First-principles data

| Compound | Symmetry | Theory | Excess enthalpy over a mechanical mixture of F-43m ScPtSb and F-43m ScNiSb [meV per atom] |
|---|---|---|---|
| tetragonal PtNiSc₂Sb₂ | P-4m2 | WC | 14.82 |